Simulation summary

Cl6HgK2Pb (No. 146), Ba at the K position (BaK) (site 2 of 2), 1 in every 6 substituted | PBEsol+SOC | net spin moment of the cell: 0.997 μB | largest spin moment on one atom: 0.357 μB | largest orbital moment on one atom, in size: 0.002 μB
AuSbSn (No. 198) | HSE06 | lowest optical phonon at the zone centre (negative if imaginary): 48.86 cm⁻¹
cubic Mo3Ge(111) deposited on trigonal HfS2(0001) | r²SCAN+rVV10 with HSE06 band edges (remark: this method failed a lab check: a barrier's change between two metals on one substrate) | electron barrier: 0.24 eV | hole barrier: 1.60 eV
CuMo3S4 (No. 2) | r2SCAN | elastic constant (C45): 4.3 GPa | elastic constant (C46): 4.7 GPa | elastic constant (C56): 5.1 GPa
Ga10La2Ni (No. 139), biaxial ε∥ = +3%, (100) plane | OFR2 | density of states within about 0.4 eV of the Fermi level: 0.282 states/eV per atom
Al3Mo(001) (No. 12), terminated by Al over Al and Mo | r2SCAN | outer atoms move out from slab middle (Al): -0.14 Å
InLa2MgN (No. 123) | r2SCAN (remark: metallic, and in good metals electrons carry most of the heat) | electronic thermal conductivity by Wiedemann Franz at 300 K (PBEsol): 16 W/(m K) | bulk over shear modulus: 1.58 | longitudinal sound speed: 4.69 km/s | transverse sound speed: 2.75 km/s | mean sound speed: 3.05 km/s | Debye temperature: 314 K | minimum lattice thermal conductivity: 0.68 W/(m K)
As6Mg4PV (No. 8) | B3PW91 (remark: doubtful) | calculated band gap: 0.89 eV